Simulation summary

| Compound | Space group | Case | Method | Remark | Result |
|---|---|---|---|---|---|
| InGaZnO4 glass | - | Ta on the In site (Ta_In), mean value for the sites sampled | HSE | this method failed its lab check; a learned potential made the glass; only 1 of 6 sites gave a value | ε(+2/+1) − Ev 2.84 eV; Ec − ε(+2/+1) -0.33 eV; ε(+1/0) − Ev 2.60 eV |
| La3Au3Bi4 | I-43d | Sn on Bi's site | r2SCAN+rVV10 with HSE06 band edges | - | acceptor ionization energy (0/-1) 0.10 eV; Ec − ε(0/-1) 0.67 eV |
| α-NaFeO2-type HfN2Sr | R-3m, rhombohedral | La_Sr | r2SCAN with HSE06 band edges | Its formation energy is below zero at every Fermi level, so either the crystal takes up this defect in bulk, or a competing phase that would limit it isn't listed | ε(+1/0) − Ev 1.19 eV; donor ionization energy (+1/0) 0.00 eV |
| bixbyite In2O3 | Ia-3, cubic | Ti_In-Zn_In | HSE | - | ε(+1/0) − Ev 0.58 eV; donor ionization energy (+1/0) 2.02 eV |